DFT results

trigonal BaPdV2O8 (#147) by r2SCAN => C15 -0.6 GPa
orthorhombic BaS3 (#18) by r2SCAN+rVV10 => C44 16.3 GPa, C55 17.8 GPa, C66 20.3 GPa
monoclinic Mg3IrGa3 (#12) by r2SCAN => C11 130 GPa, C12 55.5 GPa, C13 47.8 GPa, C22 62.2 GPa, C23 60.5 GPa, C33 105 GPa
Ca2La2MgTi3O12 (P1) by r2SCAN => C24 -10.9 GPa, C25 -2.5 GPa, C26 -10.8 GPa, C34 -3.6 GPa, C35 -0.9 GPa, C36 -1.4 GPa
Bi2In3O8 (C2/m) by r2SCAN => C44 41.7 GPa, C55 41.0 GPa, C66 22.3 GPa, C15 12.7 GPa, C25 5.3 GPa, C35 -15.1 GPa
tetragonal Ti5Co4Ni (#123) by r2SCAN => C11 257 GPa, C12 115 GPa, C13 109 GPa, C33 276 GPa, C44 79.0 GPa, C66 80.9 GPa
tetragonal YScAg4 (#123) by r2SCAN => C11 112 GPa, C12 82.5 GPa, C13 67.9 GPa, C33 149 GPa, C44 42.0 GPa, C66 71.8 GPa
tetragonal AgInGeS4 (#82) by r2SCAN => C11 50.6 GPa, C12 25.1 GPa, C13 28.6 GPa, C33 49.9 GPa, C44 25.1 GPa, C66 28.1 GPa
triclinic BaBi2F12 (#2) by r2SCAN+rVV10 => C24 1.6 GPa, C25 -1.5 GPa, C26 -3.7 GPa, C34 -0.5 GPa, C35 -4.9 GPa, C36 2.9 GPa
monoclinic Ag2ZnAl2 (#15) by r2SCAN => C44 51.1 GPa, C55 36.7 GPa, C66 40.2 GPa, C15 16.9 GPa, C25 -4.7 GPa, C35 11.1 GPa
monoclinic La3Ga2Al4 (#12) by r2SCAN => C11 128 GPa, C12 35.8 GPa, C13 26.4 GPa, C22 156 GPa, C23 36.2 GPa, C33 139 GPa
orthorhombic Y3AsSe6 (#36) by r2SCAN+rVV10 => C44 19.8 GPa, C55 20.9 GPa, C66 19.3 GPa
tetragonal Na2TlInSe4 (#82) by r2SCAN+rVV10 => C11 51.9 GPa, C12 25.6 GPa, C13 24.6 GPa, C33 19.0 GPa, C44 12.4 GPa, C66 1.3 GPa
rhombohedral CsBrO3 (#160) by r2SCAN => C11 39.7 GPa, C12 13.1 GPa, C13 11.6 GPa, C33 28.0 GPa, C44 11.3 GPa, C14 -3.4 GPa
orthorhombic Sr2RhIrN2 (#47) by r2SCAN => C44 35.1 GPa, C55 34.3 GPa, C66 27.1 GPa
monoclinic La4GeSb2Te (#10) by r2SCAN+rVV10 => C46 19.1 GPa